Computed values

GaTi₃C₂ MAX phase was studied in WC, where its volume of the unit cell (Z = 2) equals 147.2 Å³.